Simulation summary

| crystal | space group | theory | remark | result |
|---|---|---|---|---|
| Cr2 Ge2 O7 | C2/m | r²SCAN+U | has imaginary modes | frequency of the most unstable phonon mode -89 cm-1; max. phonon frequency 1150 cm-1; highest zone-centre LO frequency 1150 cm-1 |
| Ge1 S4 Se4 V4 | F-43m | r2SCAN | has imaginary modes | frequency of the most unstable phonon mode -140 cm-1; max. phonon frequency 328 cm-1 |
| Zn2NiF6 | C2/m | r²SCAN+U | has imaginary modes | frequency of the most unstable phonon mode -45 cm-1; max. phonon frequency 645 cm-1; highest zone-centre LO frequency 645 cm-1 |
| vanadium oxyphosphate (VO(PO4)) | C2/c | r2SCAN | has imaginary modes | frequency of the most unstable phonon mode -587 cm-1; max. phonon frequency 1206 cm-1; highest zone-centre LO frequency 1205 cm-1 |
| Ag2 As1 K1 O4 | I-42m | r2SCAN | has imaginary modes | frequency of the most unstable phonon mode -42 cm-1; max. phonon frequency 811 cm-1; highest zone-centre LO frequency 811 cm-1 |
| Mn1 Nb1 O8 Sn2 | Cmmm | r²SCAN+U | has imaginary modes | frequency of the most unstable phonon mode -347 cm-1; max. phonon frequency 826 cm-1 |
| Cr1 F6 Sr2 | P42/mnm | r²SCAN+U | has imaginary modes | frequency of the most unstable phonon mode -125 cm-1; max. phonon frequency 476 cm-1; highest zone-centre LO frequency 475 cm-1 |
| Bi1 O9 V3 | C2221 | r2SCAN | has imaginary modes | frequency of the most unstable phonon mode -55 cm-1; max. phonon frequency 1044 cm-1; highest zone-centre LO frequency 1040 cm-1 |
| Ca1 F6 Fe1 Sn1 | P42nm | r²SCAN+U | has imaginary modes | frequency of the most unstable phonon mode -69 cm-1; max. phonon frequency 506 cm-1; highest zone-centre LO frequency 504 cm-1 |
| H1 O9 Sr2 V3 | P21/m | r²SCAN+U | has imaginary modes | frequency of the most unstable phonon mode -26 cm-1; max. phonon frequency 3170 cm-1; highest zone-centre LO frequency 3170 cm-1 |
| F5 Pd1 Tl2 | P4/mmm | r2SCAN | has imaginary modes | frequency of the most unstable phonon mode -9 cm-1; max. phonon frequency 560 cm-1; highest zone-centre LO frequency 555 cm-1 |
| double perovskite Sr2NiTeO6 | C2/m | r²SCAN+U | has imaginary modes | frequency of the most unstable phonon mode -37 cm-1; max. phonon frequency 762 cm-1 |
| Ba4 O15 Sn5 Sr1 | P4/mmm | r2SCAN | has imaginary modes | frequency of the most unstable phonon mode -92 cm-1; max. phonon frequency 796 cm-1; highest zone-centre LO frequency 796 cm-1 |
| Ge1 O8 W1 Y2 | I-4 | r2SCAN | has imaginary modes | frequency of the most unstable phonon mode -64 cm-1; max. phonon frequency 913 cm-1 |
| Ba3 Hf1 S5 | I4/mcm | r²SCAN+rVV10 | has imaginary modes | frequency of the most unstable phonon mode -49 cm-1; max. phonon frequency 429 cm-1; highest zone-centre LO frequency 429 cm-1 |
| Ag2PdF8 | C2/m | r2SCAN | has imaginary modes | frequency of the most unstable phonon mode -71 cm-1; max. phonon frequency 596 cm-1; highest zone-centre LO frequency 596 cm-1 |